Q: What does HSE06 give for Sn3ZnSeTe3 (space group #38)?
A: The cell volume V is 495.1 Å³ and the number of atoms in the cell is 16.

Q: What does HSE06 give for WCo3Si5 (space group #119)?
A: The cell volume is 234.2 Å³, the number of formula units Z is 2 and the volume per atom is 13.01 Å³.